Simulation summary

## CeRhAs in Pnma
HSE06 results
unit cell volume (Z = 4): 255.8 Å³

## Ag12Al5Zn in P-62m
HSE06 results
unit cell volume (Z = 1): 300.4 Å³

## Mg2SbAsTe4Br2 in Cm
r2SCAN results
unit cell volume (Z = 2): 629.7 Å³
volume per atom: 31.48 Å³

## CaZnGa2Al in F222
LDA results
unit cell volume (Z = 4): 359.7 Å³